Simulation summary

PET-OMat-S (machine-learned potential) predicts that Li2MgZnAs2 (P-4m2) has a conventional cell volume of 113.0 Å³ and a number of formula units Z of 1.
PBEsol gives HgCu2GeSe2Te2 (#38) a conventional cell volume of 812.5 Å³, a number of atoms in the cell of 32 and a volume per atom of 25.39 Å³.
PBE predicts that NiCuAl2 intermetallic (#123) has a conventional cell volume of 50.73 Å³ and a number of formula units Z of 1.
r2SCAN+rVV10 gives CaGeSe2 (P21/m) a conventional cell volume (8 atoms) of 197.0 Å³.
r2SCAN gives the hafnium platinum nickel silicide Hf2PtNiSi4 (#6) a conventional cell volume of 117.6 Å³ and a number of atoms in the cell of 8.
PET-MAD-S 1.6 (machine-learned potential) gives the beryllium zinc selenide BeZn4Se5 (#119) a conventional cell volume (20 atoms) of 431.3 Å³.
r2SCAN+D3(BJ) predicts that AlB3N4 (Imm2) has a conventional cell volume (16 atoms) of 164.8 Å³.
r2SCAN gives wurtzite aluminum phosphide a conventional cell volume (Z = 2) of 82.40 Å³.
SevenNet-l3i5 (machine-learned potential) gives the copper zinc oxide CuZnO2 (#156) a conventional cell volume of 48.28 Å³, a number of formula units Z of 1 and a volume per atom of 12.07 Å³.
r2SCAN gives copper germanide (#225) a conventional cell volume (16 atoms) of 199.2 Å³ and a volume per atom of 12.45 Å³.
r2SCAN+rVV10 predicts that LiB3O5 (I-42d) has a conventional cell volume (Z = 8) of 916.6 Å³.
LDA gives HgCu2GeS2Se2 (#5) a conventional cell volume (16 atoms) of 327.8 Å³.
MACE-MPA-0+D3(BJ) (machine-learned potential) gives CuC2N3 (Cmcm) (remark: doubtful: it relaxed to a cell whose proportions differ from the given one's by over 8%) a conventional cell volume of 307.0 Å³, a number of formula units Z of 4 and a volume per atom of 12.79 Å³.
PBEsol gives FeMg2Al3Ga3 intermetallic (#189) a conventional cell volume (Z = 1) of 153.0 Å³.
HSE06 gives the aluminum gold boride AlAuB4 (#191) a conventional cell volume of 56.80 Å³ and a number of formula units Z of 1.
PBE gives silicon carbide (#156) a conventional cell volume of 64.07 Å³ and a number of formula units Z of 3.
r2SCAN+U predicts that the magnesium manganese oxide Mg3Mn2O6 (#12) has a conventional cell volume of 227.7 Å³ and a number of atoms in the cell of 22.
Stillinger-Weber (force field) gives CdHg4SeTe4 (#160) a conventional cell volume (hexagonal axes) of 977.7 Å³ and a number of atoms in the cell of 30.
r2SCAN+rVV10 gives PuSrH2Cl8 (#12) a conventional cell volume of 647.0 Å³ and a number of formula units Z of 2.
PBEsol gives Th5In3B (P63/mcm) a conventional cell volume (18 atoms) of 486.5 Å³.
PBEsol gives BiSc4TeSe2 (#119) a conventional cell volume (16 atoms) of 361.2 Å³.
r2SCAN gives Li3Mg4Ni intermetallic (#123) a conventional cell volume of 145.8 Å³ and a number of atoms in the cell of 8.
HSE06 predicts that PbCdAu2S3Te (#8) has a conventional cell volume of 432.0 Å³ and a number of formula units Z of 2.
optB88-vdW gives YHfCu intermetallic (#129) a conventional cell volume of 132.9 Å³ and a number of atoms in the cell of 6.